Computed values

* Ag2PbMgF6 [P2_1/c]: r²SCAN mean Ag Bader volume 18.9 Å3, mean Pb Bader volume 20.3 Å3, mean Mg Bader volume 4.5 Å3, mean F Bader volume 13.7 Å3
* ZrTi3Rh6 [P21/m]: r²SCAN first-neighbor distance r(Ti–Rh) 2.47 Å, first-neighbor distance r(Zr–Rh) 2.72 Å
* SrAg2PuCl8 [P-1]: r2SCAN+U magnetic moment per atom 0.00 Bohr magnetons per atom
* K3Au3Sb2 [R-3m], V_K center, on the 6c site with fractional coordinates (0, 0, 0.42): HSE06 (0/1-) level relative to the valence band maximum 0.02 eV, (0/1-) level's depth below the conduction band minimum 1.37 eV
* SrLaAl2Si2 [P-3m1]: PBEsol electron-phonon resistivity at 300 K 52.2 μΩ·cm
* NiRh3Pt12 [P4/mmm]: r²SCAN mean Ni Bader volume 10.0 Å3, mean Rh Bader volume 13.3 Å3, mean Pt Bader volume 15.5 Å3
* Rb3LiPa2S6 [C2/m]: r2SCAN+rVV10 number of 4p electrons per rubidium atom in filled states 6.0, occupied Rb 4p band center relative to the valence band maximum -12.15 eV, number of 6d electrons per protactinium atom in filled states 2.4, number of 5f electrons per protactinium atom in filled states 1.8, occupied Pa 5f band center relative to the valence band maximum -1.24 eV, number of 3p electrons per sulfur atom in filled states 4.8
* C22H16Cd3N30S6 [P-1]: r2SCAN+rVV10 hull distance 351 meV atom⁻¹, cohesive energy (E_coh) 4.69 eV per atom, calculated density 2.11 g/cm³
* In5S7 [C2/m], neutral V_S center (site 1 of 4), calculated in a cell of 36 atoms: PBEsol DOS near EF (about ±0.4 eV) 0.176 states/eV per atom
* Sc2PdB3C3Bi [P-6], (10-13) facet: r²SCAN surface energy γ 1.67 J/m2
* MoRh [P4/mmm]: PBEsol (remark: without LO-TO splitting) maximum zone-center phonon frequency (no LO-TO splitting) 192 1/cm
* YRh5P2 [Immm]: r²SCAN volume-specific absorption cross-section σ_abs/V of a small sphere in H₂O (400–700 nm) 14 μm²/μm³, volume-specific absorption cross-section σ_abs/V of a small sphere in H₂O (700–1350 nm) 4.0 μm²/μm³